Simulation summary

Q: What does r2SCAN meta-GGA give for Y2ScPt2In3 [Amm2]?
A: The calculated band gap with spin-orbit coupling is 0.00 eV.

Task: estimate the r2SCAN meta-GGA result for LaRhPtAs₂ [P4/nmm].
Answer: calculated band gap with spin-orbit coupling 0.00 eV